DFT results

With r2SCAN+U, we obtain for monoclinic Mg1 Mn1 O12 V4 (C2, #5) a bulk modulus B_0 of 46 GPa.
With LC-ωPBE, we obtain for Ba2SrSnO (P4/mmm) an average volume per atom of 30.6 Å^3/atom.
With r²SCAN, we obtain for tetragonal Cr1 O6 Pd1 Ti1 (P42nm, #102) (calculated at 600 K) a phonon frequency at 50% of cumulative κ_lat (grain size 100 nm) of 111 cm⁻¹ and a phonon frequency at 90% of cumulative κ_lat (grain size 100 nm) of 302 cm⁻¹.
Calculations on tetragonal Ir1 Rh1 Ta1 Zn1 (I-4m2, #119) (under uniaxial strain of +1.5% in the [001] direction) with GGA-PBEsol (remark: without LO-TO splitting) yield a maximum zone-center phonon frequency (no LO-TO splitting) of 204 cm⁻¹.
With HSE, we obtain for Mn in place of Ga at the interface of InAs on GaSb(001) (1.33×10¹⁴ per cm²) an interface segregation energy with respect to a bulk-like site in GaSb of -0.02 eV.
Calculations on Nb2TaV2Al (C2/m) (+1.5% shear strain between [001] and [010]) with r²SCAN yield a calculated band gap E_g of 0.00 eV.
With r2SCAN shifted to the HSE06 gap, we obtain for Ce(AsO4)Cl (C2/m) a calculated optical absorption onset relative to E_g of 0.15 eV, an E_onset (direct absorption, α = 10/μm) of 2.74 eV, a direct absorption coefficient at 589 nm of 0.00 per μm and a maximum theoretical PV efficiency for a 0.5-micrometer-thick absorber (direct absorption only) of 11.3 %.
With r²SCAN, we obtain for orthorhombic Al3 Pd5 (Pbam, #55) an average volume per atom of 14.3 Å^3/atom.
With r²SCAN, we obtain for the (100) surface of Ho3Pt (Pnma) (ending in Ho over Pt) an outward shift δz of outer Ho atoms with respect to mid-slab of -0.24 Å.
With GW (G0W0 from r2SCAN), we obtain for rhombohedral Lu6 O12 W1 (R-3, #148) a calculated smallest valence-to-conduction band separation at the same k-point of 5.01 eV, a QP weight at the VBM of 0.78, a quasiparticle weight at the conduction band minimum of 0.79, a calculated SOC-corrected band gap of 4.71 eV and a calculated smallest same-k valence-to-conduction gap with SOC of 4.79 eV.
Calculations on Pd substituting for In in amorphous In2O3 (⟨…⟩ over sites) with HSE (remark: this method missed its lab check; a learned potential made the glass; often inside a band) yield an E_t − E_V, vertical transition 0 → -1 of 2.93 eV and an E_CBM − ε_vert(0→-1) of -0.78 eV.
Calculations on Mn3FePd4 (P2/m) (+1% biaxial strain in the (001) plane) with PET-OMat-S (machine-learned potential) yield an energy relative to the unstrained structure of 2.130 meV/atom and a ⟨σ_∥⟩ (tension positive) of 2.257 GPa.
With r²SCAN, we obtain for orthorhombic Ag2 As1 Sc1 Se4 (Imma, #74) an As quadrupolar coupling constant C_Q (absolute value) of 14.3 MHz and an As NQR frequency ν_NQR (highest line) of 8.02 MHz.
Calculations on Cd4SSe2Te (P4/mmm) (at 4.5 GPa) with LAK yield a calculated band gap E_g of 0.00 eV.
Calculations on tetragonal Bi2 Cs1 K1 Yb2 (P4mm, #99) with r2SCAN+rVV10 yield an average volume per atom of 41.7 Å^3/atom.
Calculations on tetragonal In1 N3 Sc2 (I4/mmm, #139) (+1.5% isotropic strain within the (001) plane) with GGA-PBEsol yield an energy relative to the unstrained structure of 5.807 meV/atom and a ⟨σ_∥⟩ (tension positive) of 5.336 GPa.
Calculations on orthorhombic Co1 Ga2 Ge1 Ni2 (Amm2, #38) with r²SCAN yield a crystallographic density D_x of 7.83 g/cm³, a cohesive energy of 4.23 eV/atom and a density of states at the Fermi level of 0.311 per eV per atom.
With r2SCAN+rVV10, we obtain for hexagonal vanadium(IV) selenide (P63/mmc, #194) a real relative permittivity (n² − k²) at 633 nm of 3.8 and an imaginary dielectric function ε_2(633 nm) of 13.
With r2SCAN+rVV10, we obtain for Sr2PdBr (P21/m) a real relative permittivity (n² − k²) at 633 nm of 0.56 and an imaginary dielectric function ε_2(633 nm) of 6.2.
With rVV10, we obtain for 1T-vanadium(IV) sulfide a DOS near E_F (about ±0.4 eV) of 0.630 states/eV per atom, a spin polarization near the Fermi level of 9.76 % and a maximum spin magnetic moment on a single atom of 0.560 μ_B.
With r²SCAN, we obtain for the cubic Co1 Fe1 Ga1 Ta1 (111) surface (F-43m, #216) (0.75 Co (out of Co) termination above Ga) a workfunction of 4.00 eV.
With SG4, we obtain for A15 V3Co a DOS near E_F (about ±0.4 eV) of 1.053 states/eV per atom.
With r2SCAN with spin–orbit coupling, we obtain for electrons in BaZnSn (P63/mmc) (remark: The undoped crystal's own electrons and holes change the coefficient by 10 μV/K or more up to 10²¹ per cm³ at 300 K, up to 10²¹ at 600 K and up to 10²¹ at 900 K, and the second set's often at heavier doping and lower temperature too. Those values hang on the overlap, and on giving electrons and holes the same relaxation time. r2SCAN can close a real gap) a thermopower at 600 K for a doping level of 1e+19 cm⁻³ of -10 μV K⁻¹, a thermopower at 600 K for a doping level of 1e+20 cm⁻³ of -13 μV K⁻¹ and a thermopower at 600 K for a doping level of 1e+21 cm⁻³ of -31 μV K⁻¹.
With r2SCAN+rVV10, we obtain for trigonal Br4 Cl3 Ta3 Te1 (P3m1, #156) a density of states effective mass for electrons of 4.7 m0, a CB effective density of states at 300 K of 2.5e+20 per cm³, an energy separation to the next conduction band of 0.93 eV, an effective hole mass of 9.0 m0, a hole DOS effective mass of 10 m0 and an effective valence band density of states (300 K) of 8.3e+20 per cm³.